Calculated properties

compound, symmetry, system, theory, result, measured
NbAs, "P-6m2, #187", -, r2SCAN+rVV10, ρ 7.98 g/cm3; energy above the lowest-energy combination of other phases 6 meV per atom; cohesive energy Ec 5.73 eV atom⁻¹; electronic density of states at the Fermi level N(EF) 0.17 per eV per atom, "NbAs (tetragonal, I41md): density 7.93 g/cm³"
Hf2PbS, P-6m2, -, r²SCAN, ρ 12.25 g/cm3; energy above the lowest-energy combination of other phases 91 meV per atom; cohesive energy Ec 5.45 eV atom⁻¹; electronic density of states at the Fermi level N(EF) 0.36 per eV per atom, -
MnZn4S5, "P3m1, #156", -, r²SCAN, ρ 3.97 g/cm3; energy above the lowest-energy combination of other phases 9 meV per atom; cohesive energy Ec 3.39 eV atom⁻¹, -
Mo3CsTe3, "P63/m, #176", -, r2SCAN+rVV10, ρ 6.52 g/cm3; cohesive energy Ec 4.36 eV atom⁻¹, -
TiTlCsO4, "I-4, #82", -, GGA-PBE, ρ 4.62 g/cm3; energy above the lowest-energy combination of other phases 69 meV per atom; cohesive energy Ec 4.80 eV atom⁻¹, -
AlNiLiGe, "F-43m, #216", -, r²SCAN, ρ 5.47 g/cm3; energy above the lowest-energy combination of other phases 174 meV per atom; cohesive energy Ec 3.74 eV atom⁻¹; electronic density of states at the Fermi level N(EF) 0.21 per eV per atom, -
SnTe, "Cmc21, #36", -, r2SCAN+rVV10, ρ 6.34 g/cm3; cohesive energy Ec 3.25 eV atom⁻¹, "SnTe (Fm-3m): density 6.445 g/cm³ (single crystal, 300 K), cohesive energy 568 kJ/mol (heats of formation)"
AlCu3K3F12, "R-3m, #166", -, r2SCAN+rVV10, ρ 2.80 g/cm3; energy above the lowest-energy combination of other phases 416 meV per atom; cohesive energy Ec 3.88 eV atom⁻¹, -
Hg5O4F2, "P-1, #2", no spin, r2SCAN+D4, ρ 10.29 g/cm3, -
NaZnP, P63/mmc, -, r²SCAN, ρ 3.32 g/cm3; energy above the lowest-energy combination of other phases -104 meV per atom; cohesive energy Ec 2.53 eV atom⁻¹, -
Ti2Pr2O5S2, "I4/mmm, #139", -, r²SCAN, ρ 4.96 g/cm3; energy above the lowest-energy combination of other phases -17 meV per atom, -
Be2TaTiB2, "P63/mmc, #194", -, r²SCAN, ρ 7.60 g/cm3; energy above the lowest-energy combination of other phases 40 meV per atom; cohesive energy Ec 6.10 eV atom⁻¹; electronic density of states at the Fermi level N(EF) 0.25 per eV per atom, -
μ-Co7Nb6, "R-3m, #166", -, GGA-PBE, ρ 9.03 g/cm3; energy above the lowest-energy combination of other phases 6 meV per atom; cohesive energy Ec 6.11 eV atom⁻¹; electronic density of states at the Fermi level N(EF) 1.23 per eV per atom, -
RbGeF3, "R3m, #160", -, r²SCAN, ρ 3.03 g/cm3; cohesive energy Ec 4.04 eV atom⁻¹, -
Bi2SeS2, P3m1, -, r²SCAN, ρ 6.53 g/cm3; energy above the lowest-energy combination of other phases 15 meV per atom; cohesive energy Ec 3.02 eV atom⁻¹, -
Co3F14, "P-3, #147", -, r²SCAN, ρ 3.15 g/cm3; cohesive energy Ec 3.13 eV atom⁻¹, -
Li2GeF6, "P321, #150", -, r²SCAN, ρ 3.60 g/cm3; energy above the lowest-energy combination of other phases -68 meV per atom; cohesive energy Ec 4.33 eV atom⁻¹, -
ZrTe4, "P4/mcc, #124", -, r2SCAN+rVV10, ρ 6.34 g/cm3; energy above the lowest-energy combination of other phases 19 meV per atom; cohesive energy Ec 3.86 eV atom⁻¹; electronic density of states at the Fermi level N(EF) 0.23 per eV per atom, -
VBiO4, "Pmn21, #31", -, GGA-PBE, ρ 5.11 g/cm3; energy above the lowest-energy combination of other phases 66 meV per atom; cohesive energy Ec 5.31 eV atom⁻¹, "VBiO4 (pucherite, Pbcn): density 6.69 g/cm³"
HgLi4P2, "R-3m, #166", -, r²SCAN, ρ 3.62 g/cm3; energy above the lowest-energy combination of other phases 6 meV per atom; cohesive energy Ec 2.56 eV atom⁻¹, -
Dy2SiTe, R-3m, -, r²SCAN, ρ 7.31 g/cm3; energy above the lowest-energy combination of other phases 11 meV per atom; electronic density of states at the Fermi level N(EF) 0.12 per eV per atom, -
Hf4CN2S2, "P-3m1, #164", -, GGA-PBEsol, ρ 10.44 g/cm3; electronic density of states at the Fermi level N(EF) 0.22 per eV per atom, -
Rh2CaP2, "I4/mmm, #139", -, r²SCAN, ρ 6.57 g/cm3; energy above the lowest-energy combination of other phases 33 meV per atom; cohesive energy Ec 5.01 eV atom⁻¹; electronic density of states at the Fermi level N(EF) 0.62 per eV per atom, -
HfCa2O4, "Pbam, #55", -, r²SCAN, ρ 5.84 g/cm3; energy above the lowest-energy combination of other phases 3 meV per atom; cohesive energy Ec 6.65 eV atom⁻¹, -
TiCdTeO6, "P6322, #182", -, r²SCAN, ρ 5.64 g/cm3; energy above the lowest-energy combination of other phases 25 meV per atom; cohesive energy Ec 4.68 eV atom⁻¹, -
BeSbF5, "Pna21, #33", -, r2SCAN+rVV10, ρ 4.10 g/cm3; energy above the lowest-energy combination of other phases 25 meV per atom; cohesive energy Ec 4.51 eV atom⁻¹, -
CuBaSF, "P4/nmm, #129", -, GGA-PBE, ρ 5.41 g/cm3; energy above the lowest-energy combination of other phases 3 meV per atom; cohesive energy Ec 4.46 eV atom⁻¹, -
LiPt4Ga8, Pm-3m, -, r²SCAN, ρ 10.48 g/cm3; energy above the lowest-energy combination of other phases 6 meV per atom; cohesive energy Ec 4.26 eV atom⁻¹; electronic density of states at the Fermi level N(EF) 0.32 per eV per atom, -
Cu2Pt2KSb2, "R-3m, #166", -, r²SCAN, ρ 8.77 g/cm3; energy above the lowest-energy combination of other phases 67 meV per atom; cohesive energy Ec 3.93 eV atom⁻¹; electronic density of states at the Fermi level N(EF) 0.34 per eV per atom, -
EuO2H2I, "P21/m, #11", -, r2SCAN+rVV10, ρ 5.84 g/cm3; energy above the lowest-energy combination of other phases -34 meV per atom; cohesive energy Ec 4.21 eV atom⁻¹; electronic density of states at the Fermi level N(EF) 0.75 per eV per atom, -
Pd3Te2, "Cmcm, #63", -, r²SCAN, ρ 9.62 g/cm3; energy above the lowest-energy combination of other phases 63 meV per atom; cohesive energy Ec 3.70 eV atom⁻¹; electronic density of states at the Fermi level N(EF) 0.53 per eV per atom, "density 9.87 g/cm³ (Rh3Te2 type, X-ray density, X-ray diffraction)"
CaZnAl3, I4mm, -, r²SCAN, ρ 3.14 g/cm3; energy above the lowest-energy combination of other phases -23 meV per atom; cohesive energy Ec 3.18 eV atom⁻¹; electronic density of states at the Fermi level N(EF) 0.21 per eV per atom, -